{"compound": "CoPt₆Zn", "space_group": "P4/mmm, No. 123", "method": "r2SCAN", "Co spin moment magnitude (with SOC) [μB]": 2.34, "net spin moment μ_S from a spin-orbit calculation [μB per formula unit]": 3.34}